Q: What does DFT-PBEsol give for CrCoBr$_{4}$ (space group Cmmm, #65)?
A: The unit-cell volume is 270.0 Å³ and the number of atoms in the cell is 12.

Q: What does MACE-MPA-0 (machine-learned potential) give for Ca$_{2}$MgH$_{4}$As$_{2}$O$_{10}$ (space group P$\bar{1}$, #2)?
A: The unit-cell volume is 208.6 Å³, the number of formula units Z is 1 and the volume per atom is 10.98 Å³.